Simulation summary

Formula	Symmetry	Method	Density of states at the Fermi energy [per eV per atom]
La<sub>2</sub>AgZn<sub>7</sub>	P-4m2	DFT-r2SCAN	0.77